DFT results

## Y3BiO7 (space group P-1), at 600 K
r2SCAN results
median mean free path of heat-carrying phonons: 22 nm
median group velocity v_g of the heat carriers: 3.2 km/s
thermal-conductivity-weighted median phonon lifetime: 5.6 ps

## tetragonal ZnMgGeO4 (space group P4122, #91), absolute temperature 600 K
r2SCAN results
median mean free path of heat-carrying phonons: 58 nm
median group velocity v_g of the heat carriers: 4.2 km/s
thermal-conductivity-weighted median phonon lifetime: 11 ps

## rhombohedral AuOF (space group R-3, #148), absolute temperature 600 K
r2SCAN results
median mean free path of heat-carrying phonons: 26 nm
median group velocity v_g of the heat carriers: 2.1 km/s
thermal-conductivity-weighted median phonon lifetime: 10 ps

## cubic Mg2Na2P3O9N (space group P213, #198), absolute temperature 300 K
r2SCAN results
median mean free path of heat-carrying phonons: 31 nm
median group velocity v_g of the heat carriers: 3.7 km/s
thermal-conductivity-weighted median phonon lifetime: 8.3 ps

## type-II clathrate Si, absolute temperature 600 K
r2SCAN results
median mean free path of heat-carrying phonons: 260 nm
median group velocity v_g of the heat carriers: 4.7 km/s
thermal-conductivity-weighted median phonon lifetime: 58 ps

## orthorhombic ScGdS3 (space group Pnma, #62), absolute temperature 300 K
r2SCAN results
median mean free path of heat-carrying phonons: 15 nm
median group velocity v_g of the heat carriers: 2.2 km/s
thermal-conductivity-weighted median phonon lifetime: 7.3 ps

## rhombohedral TiZnY2O6 (space group R3, #146), absolute temperature 300 K
r2SCAN results
median mean free path of heat-carrying phonons: 41 nm
median group velocity v_g of the heat carriers: 3.2 km/s
thermal-conductivity-weighted median phonon lifetime: 11 ps

## ZnInMoO4 (space group Imma), at 300 K
r2SCAN+U results
median mean free path of heat-carrying phonons: 180 nm
median group velocity v_g of the heat carriers: 2.9 km/s
thermal-conductivity-weighted median phonon lifetime: 52 ps